We ran revPBE on full-Heusler FeCo2Ge and found that its unit cell volume is 192.3 Å³ and its number of atoms in the cell is 16.